According to MACE-MPA-0 (machine-learned potential), LaCeMn₂Al₆ in Fm3̄m has a unit-cell volume (40 atoms) of 766.2 Å³ and a volume per atom of 19.16 Å³. According to DFT-r2SCAN, Na₄CaP₂ in R3̄m has a unit-cell volume (hexagonal axes) of 471.0 Å³ and a number of atoms in the cell of 21. At the SevenNet-l3i5 (machine-learned potential) level, KScHf2O6 in Amm2 shows a volume of the unit cell (20 atoms) of 280.0 Å³ and a volume per atom of 14.00 Å³. According to DFT-r2SCAN, Sr₃V₂S₈ in R3̄m has a unit cell volume (hexagonal axes) of 950.8 Å³, a number of atoms in the cell of 39 and a volume per atom of 24.38 Å³. At the BLYP level, Pb₃HfSn₂O₉ in Cmmm shows a volume of the unit cell (Z = 2) of 449.4 Å³. According to DFT-r2SCAN, Co₂ZrIn in Fm3̄m has a volume of the conventional unit cell of 249.9 Å³ and a number of atoms in the cell of 16. At the r²SCAN+U level, Ni₃Si₄O₁₀(O₂)₂ in P1̄ shows a volume of the conventional unit cell of 230.8 Å³ and a number of atoms in the cell of 21. According to DFT (LDA), bismuth(III) phosphate in I4₁/a has a volume of the unit cell (24 atoms) of 272.1 Å³. According to DFT-r2SCAN, TlGaAl₃O₈ in Cm has a unit-cell volume of 274.3 Å³, a number of atoms in the cell of 26 and a volume per atom of 10.55 Å³. At the DFT-r2SCAN level, LiMgBi in P4/nmm shows a cell volume V of 138.6 Å³ and a number of atoms in the cell of 6. At the DFT-r2SCAN level, PtTl in P6/mmm shows a conventional cell volume (Z = 3) of 131.3 Å³. At the DFT-r2SCAN level, Ti₂Os₃Si in P3̄m1 shows a volume of the conventional unit cell (6 atoms) of 83.34 Å³. At the DFT-r2SCAN level, Rh₁₆W₇O₄₂(SO₆) in Fmmm shows a unit cell volume (Z = 4) of 3061 Å³. At the DFT-r2SCAN level, Ni₃Ag in Pmm2 (remark: doubtful) shows a cell volume V (4 atoms) of 49.33 Å³. According to PET-OMat-S (machine-learned potential), ordered Hf₀.₂₅Zr₀.₇₅O₂ in Immm has a unit cell volume (24 atoms) of 311.7 Å³. According to DFT-r2SCAN, BaIrAl₄ in Pmma has a unit cell volume of 259.7 Å³ and a number of atoms in the cell of 12. At the DFT (LDA) level, Cd₃InGaSnO₈ in Cm shows a cell volume (28 atoms) of 367.8 Å³. According to r²SCAN+D3(BJ), Ti₂Te₃Se₃ in Pm has a unit cell volume of 194.4 Å³ and a number of formula units Z of 1. At the DFT-r2SCAN level, BaCu₂Cd(CN)₆ in C2/m shows a conventional cell volume of 632.0 Å³ and a number of formula units Z of 2. At the B3LYP level, ScAu in Pm-3m shows a cell volume V of 40.38 Å³ and a number of atoms in the cell of 2. At the DFT (LDA) level, CaSnS₂ in P4/mmm shows a volume of the conventional unit cell of 90.27 Å³ and a number of atoms in the cell of 4. At the DFT-PBE level, Sn in Pm-3m shows a cell volume V of 29.17 Å³ and a number of atoms in the cell of 1. According to r²SCAN+rVV10, magnesium telluride in P4/nmm has a volume of the unit cell of 125.7 Å³ and a number of atoms in the cell of 4. According to DFT-PBEsol, Cr₄ZnGaC₂ in P6̄m2 has a unit cell volume (Z = 1) of 85.76 Å³.